Calculated properties

Q: What does r²SCAN give for Li4WO5 (P-1, #2)?
A: The total magnetic moment per atom is 0.0 μ_B/atom.